First-principles data

compound, space group, system, method, remark, result
"O-La glass (40 at.% La, balance O)", -, "Rh-on-La substitution, mean over sites", HSE06, this method failed its lab check; a learned potential made the glass, transition level above valence band (+1/0) 1.51 eV; transition level below conduction band (+1/0) 3.26 eV; transition level above valence band (0/-1) 2.22 eV; transition level below conduction band (0/-1) 2.55 eV; transition level above valence band (-1/-2) 3.02 eV; transition level below conduction band (-1/-2) 1.75 eV
Ti4IrNi3, #166, +1.6% biaxial strain in the (0001) plane, HSE03, -, "density of states within about 0.2 eV of the Fermi level 0.948 states/eV per atom; energy relative to the unstrained cell 4.620 meV/atom; mean in-plane stress, positive in tension 3.396 GPa"